## TiNbB4 (space group P6/mmm)
LDA results
unit cell volume: 51.15 Å³
number of formula units Z: 1